CsFeGeO4 (Cc, monoclinic)
functional: r2SCAN+U
magnetic moment per formula unit: 0.00 μB

CoPt2Cu3 (P3m1, trigonal)
functional: DFT (r2SCAN)
remark: another spin order may be lower
magnetic moment per formula unit: 2.13 μB

Mn10PbSi (C2/m, monoclinic)
functional: HSE12s
remark: doubtful: it relaxed to a cell whose proportions differ from the given one's by over 8%; another spin order may be lower
total spin moment per formula unit: 44.65 μB

Ti2FeRh2Sn2 (R3m, rhombohedral)
functional: DFT (r2SCAN)
magnetic moment: 0.00 μB/formula unit

Li3Fe2O5 (C2/m, monoclinic)
functional: DFT (r2SCAN)
magnetic moment: 0.00 μB per formula unit

CoNiAl2 (I4/mmm, tetragonal)
functional: DFT-PBE
remark: another spin order may be lower
net magnetic moment: 0.69 μB/formula unit

NiPd6InTe (C2/m)
functional: DFT (r2SCAN)
remark: the magnetic order is undecided
net moment per formula unit: 0.00 μB

LiCuO2 (C2/m, monoclinic)
functional: HSE06+D3
total magnetic moment per formula unit: 0.00 μB

BeICl (C2/c, monoclinic)
functional: rev-vdW-DF2
total spin moment: 0.00 μB per formula unit

W2CoB2 (Immm)
functional: r2SCAN+rVV10
total spin moment: 0.00 μB per formula unit

2H delafossite CuAlO2
functional: hybrid DFT (HSE06)
total magnetic moment per formula unit: 0.00 μB

AgAuNi10 (C2/m, monoclinic)
functional: PBEsol+SOC
remark: another spin order may be lower
total spin moment: 5.28 μB/formula unit

HfMoMn4 (F-43m)
functional: DFT-PBEsol
magnetic moment: 0.00 μB/formula unit

Na2MnNp2S6 (C2/m, monoclinic)
functional: DFT (r2SCAN)
magnetic moment per formula unit: 0.00 μB

LiFeSi2O6 (C2/c)
functional: DFT (r2SCAN)
magnetic moment: 0.00 μB per formula unit

Rb3AuGe4 (Pmmn, orthorhombic)
functional: DFT-PBE
net magnetic moment per f.u.: 0.00 μ_B